Computed values

crystal, space group, system, method, remark, result
monoclinic HfO₂, P2₁/c, complex formed by magnesium at the hafnium position and calcium at the hafnium position, DFT-HSE06, the host may rearrange around Ca_Hf–Mg_Hf(-2); Ca_Hf–Mg_Hf(-4) may not be converged, charge-state transition level (4−/2−) referenced to the VBM 2.06 eV; charge-state transition level (4−/2−) under the CBM 3.62 eV
CsLiCN2, P2/c, Si on N's site, DFT-HSE06, further charges may be stable, charge-state transition level (1−/0) referenced to the VBM 2.30 eV; charge-state transition level (1−/0) under the CBM 1.72 eV
GaInO₄Zn, P2/m, "complex formed by the fluorine interstitial and aluminum at the zinc position, an ordered alloy", DFT-HSE06, the host may rearrange around Al_Zn–F_i(+1), charge-state transition level (0/1+) referenced to the VBM 0.48 eV; charge-state transition level (0/1+) under the CBM 2.50 eV
BaMo₃O₁₀, P2₁/c, "chlorine at the oxygen position, site 4e at 0.43 0.64 0.92", r²SCAN with HSE06 band edges, further charges may be stable, charge-state transition level (0/1+) referenced to the VBM 3.16 eV; charge-state transition level (0/1+) under the CBM 0.60 eV
K2AlF5·H2O, Cmcm, F on O's site, r²SCAN with HSE06 band edges, -, charge-state transition level (1−/1+) referenced to the VBM 4.85 eV; charge-state transition level (1−/1+) under the CBM 3.50 eV
CdMgTe₂, P4̄m2, praseodymium at the cadmium position, r²SCAN+rVV10 with HSE06 band edges, further charges may be stable; 4f levels left out, charge-state transition level (1−/1+) referenced to the VBM 2.24 eV; charge-state transition level (1−/1+) under the CBM 0.13 eV
O₃SrTi, Imma, "fluorine at the oxygen position, site 8g at 0.25 0.51 0.25", DFT-HSE06, "By its imaginary polar vibration the perfect crystal would distort at 0 K, and these numbers are for the undistorted form", charge-state transition level (0/1+) referenced to the VBM 3.38 eV; charge-state transition level (0/1+) under the CBM 0.00 eV
Al₂Se₄Sr, Cccm, hydrogen interstitial, DFT-HSE06, -, charge-state transition level (1−/1+) referenced to the VBM 2.07 eV; charge-state transition level (1−/1+) under the CBM 2.03 eV
AgBiCr₂O₈, I4̄, interstitial chromium, r²SCAN with HSE06 band edges, "further charges may be stable; By its imaginary polar vibration the perfect crystal would distort at 0 K, and these numbers are for the undistorted form", charge-state transition level (0/1+) referenced to the VBM 1.82 eV
wurtzite OZn, P6₃mc, complex formed by an oxygen monovacancy and aluminum at the zinc position, DFT-HSE06, -, charge-state transition level (1+/3+) referenced to the VBM 1.63 eV; charge-state transition level (1+/3+) under the CBM 0.91 eV
AsBi₂Ca₆P, P2₁/c, "lithium at the calcium position, site 4e at 0.14 0.04 0.25", DFT-HSE06, further charges may be stable, charge-state transition level (1−/0) referenced to the VBM 0.14 eV; charge-state transition level (1−/0) under the CBM 1.23 eV
P₅Y, P2₁/m, "silicon at the phosphorus position, site 4f at 0.38 0.59 0.05", DFT-HSE06, -, charge-state transition level (1−/0) referenced to the VBM 0.20 eV; charge-state transition level (1−/0) under the CBM 0.51 eV
Cu₂HfSeTe₂, C2/m, aluminum at the hafnium position, r²SCAN with HSE06 band edges, -, charge-state transition level (1−/0) referenced to the VBM 0.02 eV; charge-state transition level (1−/0) under the CBM 0.86 eV
monoclinic Ga₂O₃, -, complex formed by magnesium at the gallium position and hafnium at the gallium position, DFT-HSE06, -, charge-state transition level (0/1+) referenced to the VBM 0.48 eV; charge-state transition level (0/1+) under the CBM 3.71 eV
Ca₃HfN₆Zr₂, C2/m, "carbon at the nitrogen position, site 4i at 0.17 0 0.06", DD-RSH-CAM, -, charge-state transition level (1+/3+) referenced to the VBM 0.36 eV; charge-state transition level (1+/3+) under the CBM 1.18 eV; charge-state transition level (0/1+) referenced to the VBM 0.47 eV; charge-state transition level (0/1+) under the CBM 1.06 eV; charge-state transition level (1−/0) referenced to the VBM 0.68 eV; charge-state transition level (1−/0) under the CBM 0.86 eV
AgIn2SbTe2, Cmc21, Dy on Ag's site, r²SCAN+rVV10 with HSE06 band edges, further charges may be stable; 4f levels left out, charge-state transition level (0/2+) referenced to the VBM 0.36 eV; charge-state transition level (0/2+) under the CBM 0.11 eV